Simulation summary

Calculations on LiGaGe-type LiBeSb with HSE06+D3 yield a unit-cell volume of 93.30 Å³, a number of formula units Z of 2 and a volume per atom of 15.55 Å³.
Calculations on Cs2Tl2PdSn2Te9 (Fmmm) with r2SCAN+rVV10 yield a unit-cell volume of 2256 Å³, a number of atoms in the cell of 64 and a volume per atom of 35.25 Å³.